DFT results

According to r2SCAN + SOC, Rb2PtTe2 (No. 71) (remark: The undoped crystal's own electrons and holes change the coefficient by 10 μV/K or more up to 10¹⁹ per cm³ at 900 K, and the second set's often at heavier doping and lower temperature too. Those values hang on the gap, and on giving electrons and holes the same relaxation time. r2SCAN usually makes a gap too narrow. HSE06 gives these bands a gap of 1.57 eV) has an intrinsic a-axis thermopower at 600 K of -455 uV/K, an intrinsic a-axis thermopower at 900 K of -317 uV/K, an undoped b-axis Seebeck coefficient at 600 K of -700 uV/K, an undoped b-axis Seebeck coefficient at 900 K of -519 uV/K, an intrinsic Seebeck coefficient along the c axis at 600 K of -262 uV/K and an intrinsic Seebeck coefficient along the c axis at 900 K of -60 uV/K.